Computed values

PtAu in P4/mmm / DFT-PBE / volume of the unit cell: 33.56 Å³ / number of atoms in the cell: 2
cubic Fe₄Co₃Pt in #229 / PET-OMat-S (machine-learned potential) / volume of the unit cell (16 atoms): 196.8 Å³ / volume per atom: 12.30 Å³
trigonal NbWS₃Se in #156 / DFT (LDA) / volume of the unit cell: 110.4 Å³ / number of formula units Z: 1
tetragonal LaBiAl₂O₆ in #125 / DFT-PBEsol / volume of the unit cell: 216.0 Å³ / number of formula units Z: 2 / volume per atom: 10.80 Å³
Li2AgBi in Fm-3m / DFT-PBEsol / volume of the unit cell: 290.3 Å³ / number of atoms in the cell: 16
orthorhombic BaCaCdO₃ in #63 / SevenNet-l3i5 (machine-learned potential) / volume of the unit cell (Z = 4): 452.5 Å³
Ca4SnTe5 in C2/m / DFT (r2SCAN) / volume of the unit cell (Z = 2): 653.6 Å³
rhombohedral CaAl₂S₄ (calcium thioaluminate) in #166 / PBEsol+D3(BJ) / volume of the unit cell (hexagonal axes, Z = 3): 441.9 Å³
rhombohedral BaB₂HfO₆ in #148 / hybrid DFT (HSE06) / volume of the unit cell (hexagonal axes): 390.3 Å³ / number of atoms in the cell: 30
monoclinic W₃Te₅Se in #8 / rVV10 / volume of the unit cell (18 atoms): 467.1 Å³
La2Ni3IrAs4 in P-4m2 / DFT (r2SCAN) / volume of the unit cell (Z = 1): 174.9 Å³ / volume per atom: 17.49 Å³
CaSrZnN2 in I4mm / DFT (LDA) / volume of the unit cell: 166.1 Å³ / number of atoms in the cell: 10
Cd2Be2S3Se in Pmm2 / PET-OMat-S (machine-learned potential) / volume of the unit cell: 163.6 Å³ / number of formula units Z: 1
tetragonal NaPt in #123 / DFT (r2SCAN) / volume of the unit cell: 34.10 Å³ / number of atoms in the cell: 2 / volume per atom: 17.05 Å³
2H-molybdenum ditelluride in #194 / rev-vdW-DF2 / volume of the unit cell (Z = 2): 152.1 Å³ / volume per atom: 25.35 Å³
trigonal CeNiBr₆ in #162 / r2SCAN+U+rVV10 / volume of the unit cell: 250.9 Å³ / number of formula units Z: 1
tetragonal AgTlI₂ in #140 / MACE-MPA-0 (machine-learned potential) / volume of the unit cell (16 atoms): 577.1 Å³
CdZrSeO6 in P312 / MACE-MPA-0 (machine-learned potential) / volume of the unit cell (Z = 1): 116.6 Å³ / volume per atom: 12.95 Å³
Sr2YCu2AlO7 in Ima2 / r2SCAN+U / volume of the unit cell (Z = 4): 664.0 Å³
monoclinic W₅Mo₂ in #12 / DFT-PBEsol / volume of the unit cell (14 atoms): 218.0 Å³
monoclinic BaFeCuGa₅ in #12 / PET-OMat-S (machine-learned potential) / volume of the unit cell: 617.4 Å³ / number of formula units Z: 4
orthorhombic BaIn₄P in #65 / DFT (r2SCAN) / volume of the unit cell (Z = 6): 1036 Å³
tetragonal WAu₄ in #87 / DFT (r2SCAN) / volume of the unit cell: 170.4 Å³ / number of formula units Z: 2
monoclinic LiAlGeSi₆As₂ in #11 / DFT (r2SCAN) / volume of the unit cell: 453.6 Å³ / number of formula units Z: 2 / volume per atom: 20.62 Å³
La2GeS in R-3m / r2SCAN+rVV10 / volume of the unit cell (hexagonal axes): 338.5 Å³ / number of formula units Z: 3 / volume per atom: 28.21 Å³
rhombohedral BaNiCu₂ in #166 / hybrid DFT (HSE06) / volume of the unit cell (hexagonal axes): 253.3 Å³ / number of atoms in the cell: 12 / volume per atom: 21.11 Å³
tetragonal BaCaBiF in #129 / DFT (r2SCAN) / volume of the unit cell: 244.9 Å³ / number of formula units Z: 2
monoclinic C₁₄H₈S₂ in #14 / HSE06+D3 / volume of the unit cell (Z = 4): 1078 Å³
tetragonal Sr₂NbTiO₆ in #123 / DFT-PBEsol / volume of the unit cell: 124.3 Å³ / number of atoms in the cell: 10
tetragonal AgPbCuHgTe₄ in #82 / r2SCAN+rVV10 / volume of the unit cell: 516.3 Å³ / number of formula units Z: 2
D03 Fe3Co in Fm-3m / DFT (r2SCAN) / volume of the unit cell: 182.4 Å³ / number of formula units Z: 4
orthorhombic Ni₄Pd₆H in #65 / DFT (r2SCAN) / volume of the unit cell: 271.9 Å³ / number of formula units Z: 2